Hf2TaWSi2 [Pmn21], 2 + 2 superlattice; DFT (PBEsol); formation energy: -0.74 eV atom⁻¹
hexagonal CdSe, chromium-for-cadmium substitution; r2SCAN+rVV10 with HSE06 band edges; (+1/+2) level relative to the valence band maximum: 0.11 eV; (+1/+2) level's depth below the conduction band minimum: 1.48 eV; (0/+1) level relative to the valence band maximum: 0.73 eV; (0/+1) level's depth below the conduction band minimum: 0.85 eV; vs experimental value: CdSe (P63mc): defect level above the valence band 0.64 eV (for Cr, donor (0/+), substitutional on cation site); CdSe (phase not stated): defect level below the conduction band 1.25 eV (for Cr, 80 K, deep donor, ionization of Cr2+)
Sr2ZnS3 [Pnma], sulfur interstitial; r2SCAN with HSE06 band edges; ZPL energy for hole capture by the -2 charge state: 2.45 eV; d_FC (hole capture, initial charge state -2): 0.89 eV; average phonon energy ⟨ħω⟩ for hole trapping at a defect of charge -2: 24 meV; lower bound on the Huang–Rhys factor S for hole capture in charge state -2: 37.8; classical hole capture barrier (q = -2): 0.69 eV; emission peak energy for radiative hole capture in charge state -2: 1.56 eV
ordered Hg0.25Zn0.75Se [Pmn21], lithium-for-zinc substitution, site 4b at 0.25 0.34 0.49, in the growth that favours it most; r2SCAN+rVV10 with HSE06 band edges; midgap formation energy: 0.06 eV